First-principles data

[DFT (LDA)] HfZr2AlN in Cmcm, orthorhombic: volume of the unit cell = 329.6 Å³, number of formula units Z = 4, volume per atom = 16.48 Å³
[DFT (LDA)] Rb2MgI3Cl in Immm, orthorhombic: volume of the unit cell (Z = 2) = 497.5 Å³
[DFT (LDA)] Na2CdMnCl6 in R3, rhombohedral: volume of the unit cell (hexagonal axes) = 653.4 Å³, number of atoms in the cell = 30
[MACE-MPA-0 (machine-learned potential)] LuScSiGeO7 in P1, triclinic: volume of the unit cell = 140.2 Å³, number of atoms in the cell = 11
[DFT-PBEsol] Pt3Zn2 in R-3m, rhombohedral: volume of the unit cell (hexagonal axes, 15 atoms) = 215.8 Å³
[DFT-r2SCAN] YAgPb2S4 in P2/m: volume of the unit cell (Z = 1) = 191.6 Å³
[PET-OMat-S (machine-learned potential)] TiPSe in Immm, orthorhombic: volume of the unit cell = 201.9 Å³, number of formula units Z = 4
[DFT-r2SCAN] Ni2ZnAl in Fm-3m, cubic: volume of the unit cell = 186.4 Å³, number of formula units Z = 4